r²SCAN+rVV10 shifted to the HSE06 gap run on Cs2LiCmAt6 in Fm-3m, cubic finished: refractive index at long wavelengths = 2.02, electronic permittivity = 4.08, refractive index at 589 nm = 2.10, Abbe number = 18, onset of direct absorption at 1 per μm = 3.61 eV, computed onset above band gap = 0.11 eV
DFT-r2SCAN run on Zn3GaCr8S16 in R3m, rhombohedral finished: shear modulus = 45.2 GPa, Young's modulus = 116 GPa, Poisson ratio = 0.28, density = 3.96 g/cm³, hydrostatic bulk modulus = 88.9 GPa, universal anisotropy index = 0.22
DFT-HSE06 run on BiSbTe3 in P2/m, monoclinic, Zr_Bi (remark: further charges may be stable) finished: transition level above valence band (+1/0) = 0.64 eV, transition level below conduction band (+1/0) = 0.00 eV
r²SCAN+D3 run on mercury(II) fluoride in Fm-3m, cubic finished: formation energy = -1.63 eV per atom; vs lab value: formation enthalpy -422.6 kJ/mol (cubic, 298 K)
rVV10 run on Cu2ZrS3 in P21/m, monoclinic, two-dimensional crystal, 1-layer finished: cleavage energy = 0.38 J/m²
r²SCAN+rVV10 run on Rb3Cu2MgBr9 in P-3m1 finished: volume = 27.8 Å³ per atom
DFT-r2SCAN run on Fe3Ta2Se8 in Pbam finished: states at the Fermi level per eV per atom of its element (Fe 3d) = 0.43, states at the Fermi level per eV per atom of its element (Ta 5d) = 0.091, states at the Fermi level per eV per atom of its element (Se 4p) = 0.097
DFT-r2SCAN run on Ca3NpPu2N6 in C2/m, monoclinic finished: sizes of spin moments (with spin-orbit coupling, Np) = 2.03 μB, sizes of spin moments (with spin-orbit coupling, Pu) = 3.78 μB, sizes of spin moments (with spin-orbit coupling, N) = 0.16 μB, net spin moment (with spin-orbit coupling) = 10.56 μB per formula unit
r²SCAN+rVV10 run on defect chalcopyrite HgIn2Te4 in I-4, tetragonal finished: lattice thermal conductivity in its best direction at 300 K by the Boltzmann equation in r2SCAN = 1.53 W/(m K)
DFT-r2SCAN run on Ca2CuAg in Amm2, orthorhombic finished: elastic constant (C11) = 63.6 GPa, elastic constant (C12) = 32.6 GPa, elastic constant (C13) = 31.2 GPa, elastic constant (C22) = 50.6 GPa, elastic constant (C23) = 28.4 GPa, elastic constant (C33) = 58.3 GPa
r²SCAN+rVV10 with HSE06 band edges run on film of orthorhombic CaCl2(010) on trigonal MgI2(0001) finished: valence offset (film less substrate) = -1.96 eV, conduction offset (film less substrate) = 0.95 eV
EAM (force field) run on Fe6Co2NiPd3 in C2/m, monoclinic finished: volume = 12.5 Å³ per atom